| crystal | space group | method | unit cell volume (Z = 4) [Å³] | volume per atom [Å³] |
|---|---|---|---|---|
| orthorhombic NiBaO2 | Cmcm, #63 | PBEsol | 244.2 | 15.26 |